Calculated properties

When C4H12Br6O4Ta2 [P-1] is calculated with r2SCAN+D3(BJ)-ATM+SOC, the unit cell volume (Z = 1) is 415.1 Å³.

When LiAgSe [P4/nmm] is calculated with DFT (r2SCAN), the volume of the unit cell is 117.7 Å³, the number of atoms in the cell is 6 and the volume per atom is 19.61 Å³.

We ran DFT-PBEsol on FeCo6 [R-3m] and found that its volume of the unit cell (hexagonal axes) is 220.9 Å³ and its number of formula units Z is 3.

When ScAl3N4 [Cm] is calculated with LAK, the volume of the conventional unit cell is 367.7 Å³ and the number of formula units Z is 4.

When MgCdSn2P4 [I-4] is calculated with vdW-DF3-opt1, the conventional cell volume is 401.6 Å³ and the number of formula units Z is 2.

When In2AlN3 [R3] is calculated with DFT-PBE, the unit-cell volume (hexagonal axes) is 506.6 Å³ and the number of formula units Z is 6.

We ran DFT (r2SCAN) on SnGe2SeTe2 [I4/mmm] and found that its cell volume V (Z = 2) is 322.7 Å³.

When DyTiO3Cl [C2/m] is calculated with DFT (r2SCAN), the cell volume (24 atoms) is 356.9 Å³.